First-principles data

DFT-PBEsol predicts that Ir2AgP2Cl (space group I4/mmm) has a unit-cell volume (12 atoms) of 226.3 Å³.
DFT-r2SCAN gives LiPt2Ga4 intermetallic (space group R-3m) a unit-cell volume (hexagonal axes) of 326.6 Å³ and a number of atoms in the cell of 21.